DFT results

formula; space group; theory; result; measured
LiBaF3; Pm-3m; DFT (r2SCAN); "lattice vibrational entropy at 50 K 9.5 J/(mol K); lattice vibrational entropy at 100 K 35.5 J/(mol K); lattice vibrational entropy at 200 K 88.5 J/(mol K); lattice vibrational entropy at 298 K 129.5 J/(mol K); lattice vibrational entropy at 600 K 210.5 J/(mol K); lattice vibrational entropy at 1000 K 273.0 J/(mol K)"; -
MgTiIrAl; F-43m; DFT (r2SCAN); "lattice vibrational entropy at 50 K 6.8 J/(mol K); lattice vibrational entropy at 100 K 27.2 J/(mol K); lattice vibrational entropy at 200 K 70.0 J/(mol K); lattice vibrational entropy at 298 K 103.2 J/(mol K); lattice vibrational entropy at 600 K 168.4 J/(mol K); lattice vibrational entropy at 1000 K 218.4 J/(mol K)"; -
BaSrMgWO6; F-43m, No. 216; DFT (r2SCAN); "lattice vibrational entropy at 50 K 20 J/(mol K); lattice vibrational entropy at 100 K 68 J/(mol K); lattice vibrational entropy at 200 K 157 J/(mol K); lattice vibrational entropy at 298 K 229 J/(mol K); lattice vibrational entropy at 600 K 381 J/(mol K); lattice vibrational entropy at 1000 K 503 J/(mol K)"; -
Li2ThP2; P-3m1, No. 164; DFT (r2SCAN); "lattice vibrational entropy at 50 K 10.0 J/(mol K); lattice vibrational entropy at 100 K 34.0 J/(mol K); lattice vibrational entropy at 200 K 87.0 J/(mol K); lattice vibrational entropy at 298 K 128.0 J/(mol K); lattice vibrational entropy at 600 K 209.5 J/(mol K); lattice vibrational entropy at 1000 K 272.0 J/(mol K)"; -
Ba2Zn2As2O; C2/m, No. 12; DFT (r2SCAN); "lattice vibrational entropy at 50 K 35.7 J/(mol K); lattice vibrational entropy at 100 K 102.2 J/(mol K); lattice vibrational entropy at 200 K 200.2 J/(mol K); lattice vibrational entropy at 298 K 264.6 J/(mol K); lattice vibrational entropy at 600 K 383.6 J/(mol K); lattice vibrational entropy at 1000 K 471.8 J/(mol K)"; -
scandium niobate (ScNbO4); C2/m, No. 12; DFT (r2SCAN); "lattice vibrational entropy at 50 K 4.8 J/(mol K); lattice vibrational entropy at 100 K 22.2 J/(mol K); lattice vibrational entropy at 200 K 67.2 J/(mol K); lattice vibrational entropy at 298 K 107.4 J/(mol K); lattice vibrational entropy at 600 K 196.2 J/(mol K); lattice vibrational entropy at 1000 K 268.8 J/(mol K)"; -
NaGe2N3; Cmc21, No. 36; DFT (r2SCAN); "lattice vibrational entropy at 50 K 3.6 J/(mol K); lattice vibrational entropy at 100 K 21.0 J/(mol K); lattice vibrational entropy at 200 K 63.6 J/(mol K); lattice vibrational entropy at 298 K 101.4 J/(mol K); lattice vibrational entropy at 600 K 187.2 J/(mol K); lattice vibrational entropy at 1000 K 258.6 J/(mol K)"; -
MnAlIrO6; P-31c, No. 163; r2SCAN+U; "lattice vibrational entropy at 50 K 4.5 J/(mol K); lattice vibrational entropy at 100 K 21.6 J/(mol K); lattice vibrational entropy at 200 K 75.6 J/(mol K); lattice vibrational entropy at 298 K 131.4 J/(mol K); lattice vibrational entropy at 600 K 261.0 J/(mol K); lattice vibrational entropy at 1000 K 369.0 J/(mol K)"; -
Ba2Bi2O5; P21/c, No. 14; DFT (r2SCAN); "lattice vibrational entropy at 50 K 42.3 J/(mol K); lattice vibrational entropy at 100 K 108.9 J/(mol K); lattice vibrational entropy at 200 K 213.3 J/(mol K); lattice vibrational entropy at 298 K 288.0 J/(mol K); lattice vibrational entropy at 600 K 433.8 J/(mol K); lattice vibrational entropy at 1000 K 545.4 J/(mol K)"; -
Mg14NiCoO16; Pmmm, No. 47; r2SCAN+U; "lattice vibrational entropy at 50 K 6 J/(mol K); lattice vibrational entropy at 100 K 48 J/(mol K); lattice vibrational entropy at 200 K 243 J/(mol K); lattice vibrational entropy at 298 K 451 J/(mol K); lattice vibrational entropy at 600 K 928 J/(mol K); lattice vibrational entropy at 1000 K 1315 J/(mol K)"; -
erbium chloride (ErCl3); C2/m, No. 12; r2SCAN+rVV10; "lattice vibrational entropy at 50 K 28.0 J/(mol K); lattice vibrational entropy at 100 K 62.8 J/(mol K); lattice vibrational entropy at 200 K 116.4 J/(mol K); lattice vibrational entropy at 298 K 152.8 J/(mol K); lattice vibrational entropy at 600 K 220.4 J/(mol K); lattice vibrational entropy at 1000 K 270.8 J/(mol K)"; standard entropy 175.1 J/(mol K) (monoclinic, AlCl3 type, 298 K)
Dy(HCO2)3; R3m; DFT (r2SCAN); "lattice vibrational entropy at 50 K 12 J/(mol K); lattice vibrational entropy at 100 K 51 J/(mol K); lattice vibrational entropy at 200 K 131 J/(mol K); lattice vibrational entropy at 298 K 195 J/(mol K); lattice vibrational entropy at 600 K 335 J/(mol K); lattice vibrational entropy at 1000 K 465 J/(mol K)"; -
ZnTi(SO4)3; R3c; DFT (r2SCAN); "lattice vibrational entropy at 50 K 26 J/(mol K); lattice vibrational entropy at 100 K 85 J/(mol K); lattice vibrational entropy at 200 K 201 J/(mol K); lattice vibrational entropy at 298 K 298 J/(mol K); lattice vibrational entropy at 600 K 520 J/(mol K); lattice vibrational entropy at 1000 K 714 J/(mol K)"; -
Zn2GeSiAs4; I-4, No. 82; DFT (r2SCAN); "lattice vibrational entropy at 50 K 26.4 J/(mol K); lattice vibrational entropy at 100 K 82.4 J/(mol K); lattice vibrational entropy at 200 K 180.0 J/(mol K); lattice vibrational entropy at 298 K 249.6 J/(mol K); lattice vibrational entropy at 600 K 382.4 J/(mol K); lattice vibrational entropy at 1000 K 483.2 J/(mol K)"; -
Y2MnSnO6; R3, No. 146; r2SCAN+U; "lattice vibrational entropy at 50 K 12 J/(mol K); lattice vibrational entropy at 100 K 48 J/(mol K); lattice vibrational entropy at 200 K 133 J/(mol K); lattice vibrational entropy at 298 K 205 J/(mol K); lattice vibrational entropy at 600 K 359 J/(mol K); lattice vibrational entropy at 1000 K 482 J/(mol K)"; -
Ca4Nb2O9; P21/c, No. 14; DFT (r2SCAN); "lattice vibrational entropy at 50 K 15 J/(mol K); lattice vibrational entropy at 100 K 68 J/(mol K); lattice vibrational entropy at 200 K 194 J/(mol K); lattice vibrational entropy at 298 K 300 J/(mol K); lattice vibrational entropy at 600 K 528 J/(mol K); lattice vibrational entropy at 1000 K 712 J/(mol K)"; -
diphosphorus trisulfide (P2S3); Pmn21, No. 31; r2SCAN+rVV10; "lattice vibrational entropy at 50 K 15.5 J/(mol K); lattice vibrational entropy at 100 K 42.0 J/(mol K); lattice vibrational entropy at 200 K 92.0 J/(mol K); lattice vibrational entropy at 298 K 131.0 J/(mol K); lattice vibrational entropy at 600 K 210.5 J/(mol K); lattice vibrational entropy at 1000 K 272.5 J/(mol K)"; -
KNaS; Pnma, No. 62; DFT (r2SCAN); "lattice vibrational entropy at 50 K 10.2 J/(mol K); lattice vibrational entropy at 100 K 36.0 J/(mol K); lattice vibrational entropy at 200 K 77.7 J/(mol K); lattice vibrational entropy at 298 K 105.6 J/(mol K); lattice vibrational entropy at 600 K 156.6 J/(mol K); lattice vibrational entropy at 1000 K 194.4 J/(mol K)"; -
CaAg2Te2; P-3m1, No. 164; r2SCAN+rVV10; "lattice vibrational entropy at 50 K 51.0 J/(mol K); lattice vibrational entropy at 100 K 112.5 J/(mol K); lattice vibrational entropy at 200 K 190.5 J/(mol K); lattice vibrational entropy at 298 K 238.5 J/(mol K); lattice vibrational entropy at 600 K 324.5 J/(mol K); lattice vibrational entropy at 1000 K 388.0 J/(mol K)"; -
MgV2O2F6; P1, No. 1; r2SCAN+U; "lattice vibrational entropy at 50 K 16 J/(mol K); lattice vibrational entropy at 100 K 57 J/(mol K); lattice vibrational entropy at 200 K 148 J/(mol K); lattice vibrational entropy at 298 K 227 J/(mol K); lattice vibrational entropy at 600 K 393 J/(mol K); lattice vibrational entropy at 1000 K 527 J/(mol K)"; -
La4MnSi3O13; P63, No. 173; r2SCAN+U; "lattice vibrational entropy at 50 K 29 J/(mol K); lattice vibrational entropy at 100 K 111 J/(mol K); lattice vibrational entropy at 200 K 281 J/(mol K); lattice vibrational entropy at 298 K 420 J/(mol K); lattice vibrational entropy at 600 K 722 J/(mol K); lattice vibrational entropy at 1000 K 974 J/(mol K)"; -
barium nitride hydride (Ba2NH); R-3m, No. 166; DFT (r2SCAN); "lattice vibrational entropy at 50 K 22.8 J/(mol K); lattice vibrational entropy at 100 K 54.8 J/(mol K); lattice vibrational entropy at 200 K 100.0 J/(mol K); lattice vibrational entropy at 298 K 132.4 J/(mol K); lattice vibrational entropy at 600 K 196.0 J/(mol K); lattice vibrational entropy at 1000 K 245.6 J/(mol K)"; -
copper zinc silicon selenide (Cu2ZnSiSe4); I-42m, No. 121; DFT (r2SCAN); "lattice vibrational entropy at 50 K 36.0 J/(mol K); lattice vibrational entropy at 100 K 101.6 J/(mol K); lattice vibrational entropy at 200 K 206.4 J/(mol K); lattice vibrational entropy at 298 K 277.6 J/(mol K); lattice vibrational entropy at 600 K 412.0 J/(mol K); lattice vibrational entropy at 1000 K 512.8 J/(mol K)"; -
AgAlCr4S8; F-43m; DFT (r2SCAN); "lattice vibrational entropy at 50 K 22 J/(mol K); lattice vibrational entropy at 100 K 85 J/(mol K); lattice vibrational entropy at 200 K 228 J/(mol K); lattice vibrational entropy at 298 K 342 J/(mol K); lattice vibrational entropy at 600 K 568 J/(mol K); lattice vibrational entropy at 1000 K 743 J/(mol K)"; -
octalithium silicate (Li8SiO6); P63cm, No. 185; DFT (r2SCAN); "lattice vibrational entropy at 50 K 3 J/(mol K); lattice vibrational entropy at 100 K 22 J/(mol K); lattice vibrational entropy at 200 K 102 J/(mol K); lattice vibrational entropy at 298 K 188 J/(mol K); lattice vibrational entropy at 600 K 396 J/(mol K); lattice vibrational entropy at 1000 K 574 J/(mol K)"; -
CaSn2N2; R-3m, No. 166; r2SCAN+rVV10; "lattice vibrational entropy at 50 K 11.5 J/(mol K); lattice vibrational entropy at 100 K 38.5 J/(mol K); lattice vibrational entropy at 200 K 89.0 J/(mol K); lattice vibrational entropy at 298 K 128.5 J/(mol K); lattice vibrational entropy at 600 K 208.5 J/(mol K); lattice vibrational entropy at 1000 K 270.5 J/(mol K)"; -
CsMgSb; P4/nmm, No. 129; r2SCAN+rVV10; "lattice vibrational entropy at 50 K 25.5 J/(mol K); lattice vibrational entropy at 100 K 58.5 J/(mol K); lattice vibrational entropy at 200 K 102.9 J/(mol K); lattice vibrational entropy at 298 K 131.4 J/(mol K); lattice vibrational entropy at 600 K 182.7 J/(mol K); lattice vibrational entropy at 1000 K 220.5 J/(mol K)"; -
MnInGaO4; Imma, No. 74; r2SCAN+U; "lattice vibrational entropy at 100 K 31.5 J/(mol K); lattice vibrational entropy at 200 K 88.9 J/(mol K); lattice vibrational entropy at 298 K 138.6 J/(mol K); lattice vibrational entropy at 600 K 245.7 J/(mol K); lattice vibrational entropy at 1000 K 331.8 J/(mol K)"; -
Cd3TeS2; Fdd2, No. 43; r2SCAN+rVV10; "lattice vibrational entropy at 50 K 48.0 J/(mol K); lattice vibrational entropy at 100 K 103.8 J/(mol K); lattice vibrational entropy at 200 K 186.6 J/(mol K); lattice vibrational entropy at 298 K 241.2 J/(mol K); lattice vibrational entropy at 600 K 342.6 J/(mol K); lattice vibrational entropy at 1000 K 418.2 J/(mol K)"; -
zinc tetrafluoroborate (Zn(BF4)2); C2/c, No. 15; r2SCAN+rVV10; "lattice vibrational entropy at 50 K 31 J/(mol K); lattice vibrational entropy at 100 K 79 J/(mol K); lattice vibrational entropy at 200 K 164 J/(mol K); lattice vibrational entropy at 298 K 231 J/(mol K); lattice vibrational entropy at 600 K 383 J/(mol K); lattice vibrational entropy at 1000 K 512 J/(mol K)"; -
NaSrAs; P-62m; r2SCAN+rVV10; "lattice vibrational entropy at 50 K 12.9 J/(mol K); lattice vibrational entropy at 100 K 42.0 J/(mol K); lattice vibrational entropy at 200 K 85.5 J/(mol K); lattice vibrational entropy at 298 K 113.7 J/(mol K); lattice vibrational entropy at 600 K 165.0 J/(mol K); lattice vibrational entropy at 1000 K 203.1 J/(mol K)"; -
ZnBeTe2; Cm, No. 8; r2SCAN+rVV10; "lattice vibrational entropy at 50 K 19.2 J/(mol K); lattice vibrational entropy at 100 K 50.8 J/(mol K); lattice vibrational entropy at 200 K 100.0 J/(mol K); lattice vibrational entropy at 298 K 134.0 J/(mol K); lattice vibrational entropy at 600 K 200.0 J/(mol K); lattice vibrational entropy at 1000 K 250.0 J/(mol K)"; -